Calculated properties

Q: What does r2SCAN give for BaCu5Al2 [Immm]?
A: The volume-normalised absorption cross-section of a small spherical particle in water over 400–700 nm is 26 μm²/μm³ and the volume-normalised absorption cross-section of a small spherical particle in water over 700–1350 nm is 2.7 μm²/μm³.